Q: What does r2SCAN give for TaMnIrPt (space group Pmmm)?
A: The net magnetic moment μ is 0.72 Bohr magnetons per atom.

Q: What does r2SCAN give for TaW2N5 (space group Pc)?
A: The net magnetic moment μ is 0.00 Bohr magnetons per atom.

Q: What does r²SCAN+rVV10 give for Nb3Se2S4 (space group C2/m)?
A: The net magnetic moment μ is 0.00 Bohr magnetons per atom.

Q: What does r²SCAN+U give for Cs2MnSnO4 (space group I-4)?
A: The net magnetic moment μ is 0.00 Bohr magnetons per atom.